Computed values

Q: What does r²SCAN give for magnesium orthovanadate (#166) (remark: without LO-TO splitting)?
A: The highest zone-center phonon is 875 cm⁻¹.

Q: What does r2SCAN+D3(BJ) give for Rb2SiP2 (Ibam) (remark: without LO-TO splitting)?
A: The highest zone-center phonon is 486 cm⁻¹.

Task: estimate the r²SCAN result for Zn4SeSPo2 (I-4) (+1% uniaxial strain along [110]) (remark: without LO-TO splitting).
Answer: highest zone-center phonon 277 cm⁻¹

Q: What does GGA-PBEsol give for Au8SF6 (#148) (remark: without LO-TO splitting)?
A: The highest zone-center phonon is 398 cm⁻¹.

Q: What does r²SCAN give for Ga5P4As (Imm2) (remark: without LO-TO splitting)?
A: The highest zone-center phonon is 386 cm⁻¹.

Task: estimate the GGA-PBEsol result for ordered MgS0.25Te0.75 (#160) (remark: without LO-TO splitting).
Answer: highest zone-center phonon 358 cm⁻¹

Task: estimate the HSE result for RhPdAg4 (#47) (remark: without LO-TO splitting).
Answer: highest zone-center phonon 181 cm⁻¹

Task: estimate the GGA-PBEsol result for Hf3Ru2Pt (P4/mmm) (on the lattice of Hf3Ru2Ni) (remark: without LO-TO splitting).
Answer: highest zone-center phonon 208 cm⁻¹